{"formula": "B₇N₄P₃", "sg": "I4̄m2, No. 119", "case": "under 3 GPa", "xc": "PBEsol", "calculated band gap [eV]": 0.46}